{"formula": "C12H14ClNO2S", "sg": "P-1", "xc": "r²SCAN + SOC", "valence spin splitting [meV]": 0.00, "valence spin splitting coefficient α [eV Å]": 0.00, "conduction spin splitting [meV]": 0.00, "conduction spin splitting coefficient α [eV Å]": 0.00}
{"formula": "HfAg2TeO6", "sg": "R3", "xc": "r²SCAN + SOC", "valence spin splitting [meV]": 20, "conduction spin splitting [meV]": 0.00}
{"formula": "Cu2C4N2H4SI2", "sg": "P-1", "xc": "r²SCAN + SOC", "valence spin splitting [meV]": 0.00, "valence spin splitting coefficient α [eV Å]": 0.00, "conduction spin splitting [meV]": 0.00, "conduction spin splitting coefficient α [eV Å]": 0.00}
{"formula": "AgSbSeS", "sg": "R3m", "xc": "r²SCAN + SOC", "valence spin splitting [meV]": 46, "conduction spin splitting [meV]": 20, "conduction spin splitting coefficient α [eV Å]": 0.22}
{"formula": "Mg2Na3SbO6", "sg": "C2/m", "xc": "r²SCAN + SOC", "valence spin splitting [meV]": 0.00, "valence spin splitting coefficient α [eV Å]": 0.00, "conduction spin splitting [meV]": 0.00, "conduction spin splitting coefficient α [eV Å]": 0.00}
{"formula": "LiHgPS4", "sg": "I-4", "xc": "r²SCAN + SOC", "valence spin splitting [meV]": 0.00, "valence spin splitting coefficient α [eV Å]": 0.11, "conduction spin splitting [meV]": 0.00}
{"formula": "BiMgK", "sg": "P4/nmm", "xc": "r²SCAN + SOC", "valence spin splitting [meV]": 0.00, "valence spin splitting coefficient α [eV Å]": 0.00, "conduction spin splitting [meV]": 0.00, "conduction spin splitting coefficient α [eV Å]": 0.00}
{"formula": "C15H14BrN3O2S", "sg": "P-1", "xc": "r²SCAN + SOC", "valence spin splitting [meV]": 0.00, "valence spin splitting coefficient α [eV Å]": 0.00, "conduction spin splitting [meV]": 0.00, "conduction spin splitting coefficient α [eV Å]": 0.00}
{"formula": "ZnAl2TeSe3", "sg": "P1", "xc": "r²SCAN + SOC", "valence spin splitting [meV]": 0.00, "valence spin splitting coefficient α [eV Å]": 0.07, "conduction spin splitting [meV]": 0.00, "conduction spin splitting coefficient α [eV Å]": 0.09}
{"formula": "Cu2KCs3Cl6", "sg": "P-3m1", "xc": "r²SCAN + SOC", "valence spin splitting [meV]": 0.00, "valence spin splitting coefficient α [eV Å]": 0.00, "conduction spin splitting [meV]": 0.00, "conduction spin splitting coefficient α [eV Å]": 0.00}
{"formula": "C30H28Cl2N4O2Pt", "sg": "P-1", "xc": "r²SCAN + SOC", "valence spin splitting [meV]": 0.00, "valence spin splitting coefficient α [eV Å]": 0.00, "conduction spin splitting [meV]": 0.00, "conduction spin splitting coefficient α [eV Å]": 0.00}
{"formula": "C4H6PtS6", "sg": "P2_1/c", "xc": "r²SCAN + SOC", "valence spin splitting [meV]": 0.00, "valence spin splitting coefficient α [eV Å]": 0.00, "conduction spin splitting [meV]": 0.00, "conduction spin splitting coefficient α [eV Å]": 0.00}
{"formula": "SnAg2SiS4", "sg": "Pmn2_1", "xc": "r²SCAN + SOC", "valence spin splitting [meV]": 15, "conduction spin splitting [meV]": 35}
{"formula": "RuP4", "sg": "C2/c", "xc": "r²SCAN + SOC", "valence spin splitting [meV]": 0.00, "valence spin splitting coefficient α [eV Å]": 0.00, "conduction spin splitting [meV]": 0.00, "conduction spin splitting coefficient α [eV Å]": 0.00}
{"formula": "ZrBa4O6", "sg": "R-3c", "xc": "r²SCAN + SOC", "valence spin splitting [meV]": 0.00, "valence spin splitting coefficient α [eV Å]": 0.00, "conduction spin splitting [meV]": 0.00, "conduction spin splitting coefficient α [eV Å]": 0.00}
{"formula": "WCa3O6", "sg": "C2/m", "xc": "r²SCAN + SOC", "valence spin splitting [meV]": 0.00, "valence spin splitting coefficient α [eV Å]": 0.00, "conduction spin splitting [meV]": 0.00, "conduction spin splitting coefficient α [eV Å]": 0.00}